{"compound": "ordered Sr₀.₂₅Ca₀.₇₅SnO₃", "space_group": "Pm", "method": "DFT (r2SCAN)", "remark": "signs depend on the cell's orientation", "piezoelectric strain coefficient d11 [pC/N]": -0.7, "piezoelectric strain coefficient d12 [pC/N]": 0.5, "piezoelectric strain coefficient d13 [pC/N]": 0.0, "piezoelectric strain coefficient d15 [pC/N]": -1.1, "piezoelectric strain coefficient d24 [pC/N]": -0.9, "piezoelectric strain coefficient d26 [pC/N]": -2.0}